First-principles data

| Crystal | Symmetry | Case | Method | Remark | Result |
|---|---|---|---|---|---|
| TaTiCN | R3m | - | PBEsol+DMFT | - | largest lasting moment of a d shell in the paramagnet 0.072 μB; largest instantaneous moment of a d shell 1.504 μB; mass enhancement of the quasiparticles 1.079 |
| Pt$_{4}$In | - | slab model of the (100) surface, approximately 9 Å thick, {310} in cubic notation, with nickel replacing the outermost platinum | PBEsol+DMFT | - | largest lasting moment of a d shell in the paramagnet 0.769 μB; largest instantaneous moment of a d shell 1.052 μB |
| NbNi$_{2}$ | Fd$\bar{3}$m | $\mathrm{Au_{Ni}}$ center, 1 out of 16 | PBEsol+DMFT | - | largest lasting moment of a d shell in the paramagnet 0.317 μB; largest instantaneous moment of a d shell 1.791 μB |
| MoS$_{3}$ (molybdenum trisulphide) | Imma | - | PBEsol+DMFT | - | largest lasting moment of a d shell in the paramagnet 0.350 μB; largest instantaneous moment of a d shell 1.807 μB; mass enhancement of the quasiparticles 1.249 |
| MoP | P-6m2 | -2% biaxial strain in the (11-20) plane | PBEsol+DMFT | - | largest lasting moment of a d shell in the paramagnet 0.068 μB; largest instantaneous moment of a d shell 1.709 μB; mass enhancement of the quasiparticles 1.089 |
| WRu$_{2}$Al$_{6}$ | Fmmm | - | PBEsol+DMFT | - | largest lasting moment of a d shell in the paramagnet 0.014 μB; largest instantaneous moment of a d shell 1.386 μB; mass enhancement of the quasiparticles 1.037 |
| Y3TiSn2N2 | P3m1 | - | PBEsol+DMFT | - | largest lasting moment of a d shell in the paramagnet 0.193 μB; largest instantaneous moment of a d shell 1.571 μB; mass enhancement of the quasiparticles 1.122 |
| MnFe2Pt9 | P4/mmm | - | PBEsol+DMFT | not the ground state | largest lasting moment of a d shell in the paramagnet 4.034 μB; largest instantaneous moment of a d shell 4.131 μB |
| TiCo$_{5}$Pt$_{4}$ | P4/mmm | - | PBEsol+DMFT | - | largest lasting moment of a d shell in the paramagnet 1.642 μB; largest instantaneous moment of a d shell 1.902 μB; mass enhancement of the quasiparticles 3.661 |
| V (vanadium) | Im$\bar{3}$m | - | PBEsol+DMFT | - | largest lasting moment of a d shell in the paramagnet 0.342 μB; largest instantaneous moment of a d shell 1.931 μB; mass enhancement of the quasiparticles 1.359 |
| manganese aluminum oxide spinel | Fd$\bar{3}$m | - | PBEsol+DMFT | not the ground state | largest lasting moment of a d shell in the paramagnet 4.824 μB; largest instantaneous moment of a d shell 4.842 μB |
| Co2NiAl5 | R-3m | Hg substituting for Al (site 3 of 3), 20% Hg | PBEsol+DMFT | - | largest lasting moment of a d shell in the paramagnet 0.797 μB; largest instantaneous moment of a d shell 1.573 μB |
| FeRu$_{5}$Sn$_{6}$ | C2/m | - | PBEsol+DMFT | - | largest lasting moment of a d shell in the paramagnet 2.595 μB; largest instantaneous moment of a d shell 2.774 μB |
| Co$_{2}$PdNi$_{2}$ | C2/m | - | PBEsol+DMFT | - | largest lasting moment of a d shell in the paramagnet 1.152 μB; largest instantaneous moment of a d shell 1.728 μB; mass enhancement of the quasiparticles 2.707 |
| Ti$_{2}$Mn$_{3}$Al | Cmmm | - | PBEsol+DMFT | - | largest lasting moment of a d shell in the paramagnet 1.587 μB; largest instantaneous moment of a d shell 2.494 μB; mass enhancement of the quasiparticles 2.774 |
| Sc$_{4}$Co$_{2}$Sn$_{5}$ | C2/m | - | PBEsol+DMFT | - | largest lasting moment of a d shell in the paramagnet 0.216 μB; largest instantaneous moment of a d shell 1.380 μB; mass enhancement of the quasiparticles 1.191 |